hybrid DFT (HSE06) gives NaY₂CuO₄ (P3̄m1) a volume of the unit cell (Z = 1) of 116.2 Å³. r2SCAN+rVV10 predicts that Sc₂O (Pn3̄m) has a cell volume of 110.4 Å³, a number of formula units Z of 2 and a volume per atom of 18.40 Å³. rev-vdW-DF2 predicts that Ni2SSe (P4mm) has a unit cell volume (4 atoms) of 67.87 Å³. rev-vdW-DF2 gives ZrWS₂Te₂ (P3m1) a cell volume (6 atoms) of 144.0 Å³. PET-OMAD-S (machine-learned potential) predicts that Ga2TeSe (R-3m) has a unit cell volume (hexagonal axes) of 266.4 Å³, a number of formula units Z of 3 and a volume per atom of 22.20 Å³. PET-OMat-S (machine-learned potential) gives rutile nickel fluoride a unit cell volume (Z = 2) of 69.05 Å³. DFT-PBEsol gives 3R-CuRhO₂ a unit cell volume (hexagonal axes) of 138.4 Å³ and a number of atoms in the cell of 12. DFT-PBEsol predicts that PbNbO₃ (Pm3̄m) has a unit cell volume of 65.52 Å³ and a number of formula units Z of 1.